Calculated properties

| Formula | Space group | Method | Remark | Result |
|---|---|---|---|---|
| BiCu2RuO6 | C2/c | r2SCAN+U | - | E_hull 127 meV atom⁻¹; mass per unit volume 6.90 g cm⁻³; formation energy with SOC -0.934 eV/atom |
| OsOF4 | P2_1/c | r2SCAN+rVV10 | - | E_hull 59 meV atom⁻¹; cohesive energy (E_coh) 4.22 eV/atom; mass per unit volume 5.90 g cm⁻³; formation energy with SOC -1.736 eV/atom |
| CsZnPuTe3 | Cmcm | r2SCAN+rVV10 | - | E_hull 0.0 meV atom⁻¹; cohesive energy (E_coh) 3.46 eV/atom; mass per unit volume 6.23 g cm⁻³; formation energy with SOC -1.159 eV/atom |
| LiNpSn2Cl8 | P-1 | r2SCAN+rVV10 | - | E_hull 89 meV atom⁻¹; cohesive energy (E_coh) 3.72 eV/atom; mass per unit volume 3.82 g cm⁻³; formation energy with SOC -1.694 eV/atom |
| CuRu3O12 | R3c | r2SCAN+U | - | E_hull 63 meV atom⁻¹; mass per unit volume 3.12 g cm⁻³ |
| Rb3KMn2Cl8 | P-3m1 | r2SCAN+U+rVV10 | - | E_hull 90 meV atom⁻¹; mass per unit volume 2.54 g cm⁻³ |
| GdO(IO3) | Pca2_1 | r2SCAN+rVV10 | - | E_hull 0.0 meV atom⁻¹; cohesive energy (E_coh) 4.76 eV/atom; mass per unit volume 6.79 g cm⁻³; formation energy with SOC -1.894 eV/atom |
| Na2ScF5 | Cmcm | r2SCAN meta-GGA | - | E_hull 29 meV atom⁻¹; cohesive energy (E_coh) 4.94 eV/atom; mass per unit volume 2.48 g cm⁻³ |
| TlCuThSe3 | Cmcm | r2SCAN+rVV10 | - | E_hull 0.0 meV atom⁻¹; cohesive energy (E_coh) 4.71 eV/atom; mass per unit volume 7.57 g cm⁻³; formation energy with SOC -1.192 eV/atom |
| KPd2(PO4)3 | R-3 | r2SCAN meta-GGA | - | E_hull 2 meV atom⁻¹; cohesive energy (E_coh) 4.67 eV/atom; mass per unit volume 4.09 g cm⁻³ |
| Fr2RbPbF6 | Fm-3m | r2SCAN meta-GGA | - | E_hull 30 meV atom⁻¹; mass per unit volume 6.02 g cm⁻³; formation energy with SOC -2.635 eV/atom |
| K4BiPu3S8 | R-3m | r2SCAN+rVV10 | - | E_hull 0.0 meV atom⁻¹; cohesive energy (E_coh) 4.35 eV/atom; mass per unit volume 5.25 g cm⁻³; formation energy with SOC -1.689 eV/atom |
| Li2ZnS2 | P3m1 | r2SCAN meta-GGA | - | E_hull 42 meV atom⁻¹; cohesive energy (E_coh) 3.36 eV/atom; mass per unit volume 2.88 g cm⁻³ |
| Cs3Nd2BiSe6 | C2/m | r2SCAN+rVV10 | 4f levels left out | E_hull 2 meV atom⁻¹; mass per unit volume 5.58 g cm⁻³; formation energy with SOC -1.636 eV/atom |
| SnHBr3 | P2_1/c | r2SCAN+rVV10 | - | E_hull 47 meV atom⁻¹; cohesive energy (E_coh) 2.62 eV/atom; mass per unit volume 4.14 g cm⁻³; formation energy with SOC -0.568 eV/atom |
| CuCrIrO6 | Cc | r2SCAN+U | - | E_hull 131 meV atom⁻¹; mass per unit volume 7.10 g cm⁻³; formation energy with SOC -1.141 eV/atom |